DFT results

Within r2SCAN, Sr3Au4 (Immm, no. 71) is found to have a density of states at the Fermi level of 0.43 per eV per atom.
Sc12AgIn3 (P4/mmm, no. 123) was studied in r2SCAN, where its density of states at the Fermi level equals 0.80 per eV per atom.
ZrCuIn2 (P4/mmm, no. 123) was studied in r2SCAN, where its density of states at the Fermi level equals 0.34 per eV per atom.
Within r2SCAN, Sc10PdAg3 (P63/mmc, no. 194) is found to have a density of states at the Fermi level of 0.51 per eV per atom.
YRu2Si2 (I4/mmm, no. 139) was studied in r2SCAN, where its density of states at the Fermi level equals 0.42 per eV per atom.
La8In2Ga (Immm, no. 71) was studied in r2SCAN, where its density of states at the Fermi level equals 1.09 per eV per atom.
Within r2SCAN, ZrNiPtZn (I-4m2, no. 119) is found to have a density of states at the Fermi level of 0.35 per eV per atom.
ScRh2Cu (P4/mmm, no. 123) was studied in r2SCAN, where its density of states at the Fermi level equals 1.00 per eV per atom.
HfZrSbP (P-3m1, no. 164) was studied in r2SCAN, where its density of states at the Fermi level equals 0.23 per eV per atom.
Within r2SCAN, Sc2RhIrIn4 (Amm2, no. 38) is found to have a density of states at the Fermi level of 0.48 per eV per atom.
Within r2SCAN, LaCuGaGe2 (I-4m2) is found to have a density of states at the Fermi level of 0.42 per eV per atom.
Sr6RhAg (P-31c, no. 163) was studied in r2SCAN, where its density of states at the Fermi level equals 0.71 per eV per atom.